Computed values

Crystal; Symmetry; Method; Lowest optical phonon at the zone centre (negative if imaginary) [cm⁻¹]
trigonal BaMgO2; P3121, No. 152; vdW-DF3-opt1; 84.21
monoclinic MgZnO2; C2/c, No. 15; SevenNet-l3i5 (machine-learned potential); -107.0